First-principles data

As1 Au1 Ba1 (No. 194), free holes by r²SCAN + spin-orbit coupling (remark: The undoped crystal's own electrons and holes change the coefficient by 10 μV/K or more up to 10²⁰ per cm³ at 300 K, up to 10²⁰ at 600 K and up to 10²⁰ at 900 K, and the second set's often at heavier doping and lower temperature too. Those values, of which some even have their sign reversed, hang on the overlap, and on giving electrons and holes the same relaxation time. r2SCAN can close a real gap) → (PF/τ)_max (300 K) 2.5 ×10¹⁰ W/(m K² s), (PF/τ)_max (600 K) 8.6 ×10¹⁰ W/(m K² s), (PF/τ)_max (900 K) 17 ×10¹⁰ W/(m K² s)
C₅H₁₂CuIN₂S (No. 2), n-type carriers by HSE06 + spin-orbit coupling → (PF/τ)_max (300 K) 6.5 ×10¹⁰ W/(m K² s), (PF/τ)_max (600 K) 11 ×10¹⁰ W/(m K² s), (PF/τ)_max (900 K) 13 ×10¹⁰ W/(m K² s)
Ag3 F7 Hf1 (No. 8), free holes by HSE06 + spin-orbit coupling (remark: The holes are so heavy that they may hop rather than move in bands, which the calculation assumes) → (PF/τ)_max (300 K) 8.0 ×10¹⁰ W/(m K² s), (PF/τ)_max (600 K) 6.9 ×10¹⁰ W/(m K² s), (PF/τ)_max (900 K) 5.9 ×10¹⁰ W/(m K² s)
Ca1 O4 Sb2 (No. 12), free holes by r²SCAN + spin-orbit coupling → (PF/τ)_max (300 K) 6.9 ×10¹⁰ W/(m K² s), (PF/τ)_max (600 K) 20 ×10¹⁰ W/(m K² s), (PF/τ)_max (900 K) 32 ×10¹⁰ W/(m K² s)
Se4 Sn2 Zr1 (No. 55), n-type carriers by HSE06 + spin-orbit coupling → (PF/τ)_max (300 K) 22 ×10¹⁰ W/(m K² s), (PF/τ)_max (600 K) 35 ×10¹⁰ W/(m K² s), (PF/τ)_max (900 K) 44 ×10¹⁰ W/(m K² s)
AgGaTe2 (P-4m2), holes by HSE06 + spin-orbit coupling → (PF/τ)_max (300 K) 5.3 ×10¹⁰ W/(m K² s), (PF/τ)_max (600 K) 21 ×10¹⁰ W/(m K² s), (PF/τ)_max (900 K) 44 ×10¹⁰ W/(m K² s)
orthorhombic barium indate, n-type carriers by r²SCAN + spin-orbit coupling → (PF/τ)_max (300 K) 2.2 ×10¹⁰ W/(m K² s), (PF/τ)_max (600 K) 6.0 ×10¹⁰ W/(m K² s), (PF/τ)_max (900 K) 11 ×10¹⁰ W/(m K² s)
As1 Ca3 Sb1 (No. 59), free holes by r²SCAN + spin-orbit coupling (remark: The undoped crystal's own electrons and holes change the coefficient by 10 μV/K or more up to 10¹⁸ per cm³ at 900 K, and the second set's often at heavier doping and lower temperature too. Those values hang on the gap, and on giving electrons and holes the same relaxation time. r2SCAN usually makes a gap too narrow. HSE06 gives these bands a gap of 1.19 eV) → (PF/τ)_max (300 K) 4.7 ×10¹⁰ W/(m K² s), (PF/τ)_max (600 K) 10 ×10¹⁰ W/(m K² s), (PF/τ)_max (900 K) 16 ×10¹⁰ W/(m K² s)
beta-tin monoselenide, free holes by HSE06 + spin-orbit coupling → (PF/τ)_max (300 K) 14 ×10¹⁰ W/(m K² s), (PF/τ)_max (600 K) 42 ×10¹⁰ W/(m K² s), (PF/τ)_max (900 K) 70 ×10¹⁰ W/(m K² s)
La3Zn3Ge2SbO14 (P321), holes by HSE06 + spin-orbit coupling (remark: The holes are so heavy that they may hop rather than move in bands, which the calculation assumes) → (PF/τ)_max (300 K) 13 ×10¹⁰ W/(m K² s), (PF/τ)_max (600 K) 15 ×10¹⁰ W/(m K² s), (PF/τ)_max (900 K) 16 ×10¹⁰ W/(m K² s)
perovskite holmium scandate, free holes by r²SCAN + spin-orbit coupling → (S²σ/τ)_max at T = 300 K subject to abs(S) ≥ 100 μV/K 7.8 ×10¹⁰ W/(m K² s)
O6 Sn1 Sr2 Ti1 (No. 12), n-type carriers by HSE06 + spin-orbit coupling → (PF/τ)_max (600 K) 24 ×10¹⁰ W/(m K² s), (PF/τ)_max (900 K) 31 ×10¹⁰ W/(m K² s)
Al1 Ga1 Se4 Zn1 (No. 82), free holes by HSE06 + spin-orbit coupling → (PF/τ)_max (300 K) 11 ×10¹⁰ W/(m K² s), (PF/τ)_max (600 K) 35 ×10¹⁰ W/(m K² s), (PF/τ)_max (900 K) 54 ×10¹⁰ W/(m K² s)
Cu2P7 (C2/m), holes by r²SCAN + spin-orbit coupling (remark: The undoped crystal's own electrons and holes change the coefficient by 10 μV/K or more up to 10¹⁸ per cm³ at 900 K, and the second set's often at heavier doping and lower temperature too. Those values hang on the gap, and on giving electrons and holes the same relaxation time. r2SCAN usually makes a gap too narrow) → (S²σ/τ)_max at T = 300 K subject to abs(S) ≥ 100 μV/K 3.1 ×10¹⁰ W/(m K² s), (S²σ/τ)_max at T = 600 K subject to abs(S) ≥ 100 μV/K 11 ×10¹⁰ W/(m K² s)
Ca1 F6 Ge1 (No. 225), n-type carriers by r²SCAN + spin-orbit coupling → (PF/τ)_max (300 K) 3.4 ×10¹⁰ W/(m K² s), (PF/τ)_max (600 K) 9.2 ×10¹⁰ W/(m K² s), (PF/τ)_max (900 K) 16 ×10¹⁰ W/(m K² s)
Au1 Cu1 S4 (No. 13), free holes by r²SCAN + spin-orbit coupling (remark: The undoped crystal's own electrons and holes change the coefficient by 10 μV/K or more up to 10¹⁸ per cm³ at 300 K, up to 10¹⁹ at 600 K and up to 10²⁰ at 900 K, and the second set's often at heavier doping and lower temperature too. Those values, of which some even have their sign reversed, hang on the gap, and on giving electrons and holes the same relaxation time. r2SCAN usually makes a gap too narrow. HSE06 gives these bands a gap of 0.71 eV) → (PF/τ)_max (300 K) 8.1 ×10¹⁰ W/(m K² s), (PF/τ)_max (600 K) 29 ×10¹⁰ W/(m K² s), (PF/τ)_max (900 K) 49 ×10¹⁰ W/(m K² s)
Au2 Ba1 S3 Se1 Sn1 (No. 1), n-type carriers by r²SCAN + spin-orbit coupling (remark: The undoped crystal's own electrons and holes change the coefficient by 10 μV/K or more up to 10¹⁸ per cm³ at 900 K, and the second set's often at heavier doping and lower temperature too. Those values hang on the gap, and on giving electrons and holes the same relaxation time. r2SCAN usually makes a gap too narrow. HSE06 gives these bands a gap of 1.42 eV) → (S²σ/τ)_max at T = 300 K subject to abs(S) ≥ 100 μV/K 2.6 ×10¹⁰ W/(m K² s), (S²σ/τ)_max at T = 600 K subject to abs(S) ≥ 100 μV/K 9.9 ×10¹⁰ W/(m K² s)
RbH₂PO₄·H₂O (No. 14), free holes by HSE06 + spin-orbit coupling (remark: The holes are so heavy that they may hop rather than move in bands, which the calculation assumes) → (PF/τ)_max (600 K) 2.3 ×10¹⁰ W/(m K² s), (PF/τ)_max (900 K) 2.5 ×10¹⁰ W/(m K² s)
Ag1 Bi1 Ca1 (No. 186), n-type carriers by r²SCAN + spin-orbit coupling (remark: The undoped crystal's own electrons and holes change the coefficient by 10 μV/K or more up to 10²⁰ per cm³ at 300 K, up to 10²⁰ at 600 K and up to 10²¹ at 900 K, and the second set's often at heavier doping and lower temperature too. Those values hang on the overlap, and on giving electrons and holes the same relaxation time. r2SCAN can close a real gap. HSE06 gives these bands no gap) → (S²σ/τ)_max at T = 600 K subject to abs(S) ≥ 100 μV/K 55 ×10¹⁰ W/(m K² s)
Ba3 Ca2 Sr1 Te6 (No. 12), n-type carriers by r²SCAN + spin-orbit coupling → (PF/τ)_max (300 K) 10 ×10¹⁰ W/(m K² s), (PF/τ)_max (600 K) 28 ×10¹⁰ W/(m K² s), (PF/τ)_max (900 K) 48 ×10¹⁰ W/(m K² s)
zircon-type thulium vanadate, n-type carriers by r²SCAN + spin-orbit coupling → (PF/τ)_max (300 K) 4.5 ×10¹⁰ W/(m K² s), (PF/τ)_max (600 K) 12 ×10¹⁰ W/(m K² s), (PF/τ)_max (900 K) 20 ×10¹⁰ W/(m K² s)
hexagonal lanthana (No. 164), n-type carriers by HSE06 + spin-orbit coupling → (PF/τ)_max (300 K) 21 ×10¹⁰ W/(m K² s), (PF/τ)_max (600 K) 46 ×10¹⁰ W/(m K² s), (PF/τ)_max (900 K) 65 ×10¹⁰ W/(m K² s)
SrSnTa2O7 (I-4m2), electrons by r²SCAN + spin-orbit coupling (remark: The undoped crystal's own electrons and holes change the coefficient by 10 μV/K or more up to 10¹⁹ per cm³ at 900 K, and the second set's often at heavier doping and lower temperature too. Those values hang on the gap, and on giving electrons and holes the same relaxation time. r2SCAN usually makes a gap too narrow. HSE06 gives these bands a gap of 1.33 eV) → (PF/τ)_max (300 K) 6.1 ×10¹⁰ W/(m K² s), (PF/τ)_max (600 K) 17 ×10¹⁰ W/(m K² s), (PF/τ)_max (900 K) 28 ×10¹⁰ W/(m K² s)
kukharenkoite-(La) (Ba₂La(CO₃)₃F), free holes by r²SCAN + spin-orbit coupling → (PF/τ)_max (300 K) 4.6 ×10¹⁰ W/(m K² s), (PF/τ)_max (600 K) 8.0 ×10¹⁰ W/(m K² s), (PF/τ)_max (900 K) 11 ×10¹⁰ W/(m K² s)
Au1 Cu1 In2 Se4 (No. 121), n-type carriers by HSE06 + spin-orbit coupling → (PF/τ)_max (300 K) 0.78 ×10¹⁰ W/(m K² s), (PF/τ)_max (600 K) 2.1 ×10¹⁰ W/(m K² s), (PF/τ)_max (900 K) 4.4 ×10¹⁰ W/(m K² s)
Rb1 Sb2 Se4 (No. 2), free holes by r²SCAN + spin-orbit coupling (remark: The undoped crystal's own electrons and holes change the coefficient by 10 μV/K or more up to 10¹⁸ per cm³ at 900 K, and the second set's often at heavier doping and lower temperature too. Those values hang on the gap, and on giving electrons and holes the same relaxation time. r2SCAN usually makes a gap too narrow. HSE06 gives these bands a gap of 1.56 eV) → (PF/τ)_max (300 K) 6.6 ×10¹⁰ W/(m K² s), (PF/τ)_max (600 K) 14 ×10¹⁰ W/(m K² s), (PF/τ)_max (900 K) 19 ×10¹⁰ W/(m K² s)
Er1 Na1 S2 (No. 166), free holes by HSE06 hybrid DFT → (PF/τ)_max (300 K) 16 ×10¹⁰ W/(m K² s), (PF/τ)_max (600 K) 43 ×10¹⁰ W/(m K² s), (PF/τ)_max (900 K) 68 ×10¹⁰ W/(m K² s)
Al2 Ba3 P4 (No. 62), free holes by HSE06 + spin-orbit coupling → (PF/τ)_max (300 K) 7.8 ×10¹⁰ W/(m K² s), (PF/τ)_max (600 K) 14 ×10¹⁰ W/(m K² s), (PF/τ)_max (900 K) 17 ×10¹⁰ W/(m K² s)
P1 Pb1 Rb1 S4 (No. 19), n-type carriers by HSE06 + spin-orbit coupling → (PF/τ)_max (300 K) 7.1 ×10¹⁰ W/(m K² s), (PF/τ)_max (600 K) 15 ×10¹⁰ W/(m K² s), (PF/τ)_max (900 K) 23 ×10¹⁰ W/(m K² s)
As2 Ba1 Ca2 (No. 164), n-type carriers by HSE06 + spin-orbit coupling → (PF/τ)_max (300 K) 11 ×10¹⁰ W/(m K² s), (PF/τ)_max (600 K) 28 ×10¹⁰ W/(m K² s), (PF/τ)_max (900 K) 48 ×10¹⁰ W/(m K² s)
Tl2SnAs2S6 (P-3), electrons by HSE06 + spin-orbit coupling → (PF/τ)_max (300 K) 2.5 ×10¹⁰ W/(m K² s), (PF/τ)_max (600 K) 7.1 ×10¹⁰ W/(m K² s), (PF/τ)_max (900 K) 13 ×10¹⁰ W/(m K² s)
Cu1 F1 S2 (No. 20), free holes by HSE06 + spin-orbit coupling → (PF/τ)_max (300 K) 0.20 ×10¹⁰ W/(m K² s), (PF/τ)_max (600 K) 0.67 ×10¹⁰ W/(m K² s), (PF/τ)_max (900 K) 1.1 ×10¹⁰ W/(m K² s)